Calculated properties

orthorhombic Li2H4O2BrI [Pmm2], -0.5% axial strain in the [001] direction / r2SCAN+D3(BJ) / E_strained − E_unstrained 0.040 meV per atom / σ_uniaxial (tensile > 0) -0.181 GPa
hexagonal BaPdO3 [P63mc], +2.4% axial strain in the [11-20] direction / PET-OMat-S (machine-learned potential) / E_strained − E_unstrained 2.445 meV per atom / σ_uniaxial (tensile > 0) 2.010 GPa
monoclinic Pt2Ni3Al5 [P2/m], -2.4% axial strain in the [001] direction / PET-OMat-S (machine-learned potential) / E_strained − E_unstrained 2.026 meV per atom / σ_uniaxial (tensile > 0) -2.070 GPa
wolframite-type NiMoO4, -1% (001) biaxial strain / MACE-MPA-0+D3(BJ) (machine-learned potential) (remark: not the ground state) / E_strained − E_unstrained 1.893 meV per atom / ⟨σ∥⟩ (tension positive) -2.841 GPa
C15 YCo2, -0.8% (111) biaxial strain / MACE-MPA-0 (machine-learned potential) / E_strained − E_unstrained 0.941 meV per atom / ⟨σ∥⟩ (tension positive) -1.234 GPa
Ru2As3P [Pm], +2.4% biaxial strain in the (001) plane, other dimensions held / GGA-PBEsol / E_strained − E_unstrained 22.34 meV per atom / ⟨σ∥⟩ (tension positive) 9.110 GPa
rhombohedral ScHf2Fe9 [R-3m], +4.5% (0001) biaxial strain / PET-OMat-S (machine-learned potential) / E_strained − E_unstrained 40.84 meV per atom / ⟨σ∥⟩ (tension positive) 10.26 GPa
Li2CdSnBr6 [R3], +1.5% biaxial strain in the (10-10) plane, other dimensions held / MACE-MPA-0 (machine-learned potential) / E_strained − E_unstrained 2.070 meV per atom / ⟨σ∥⟩ (tension positive) 0.733 GPa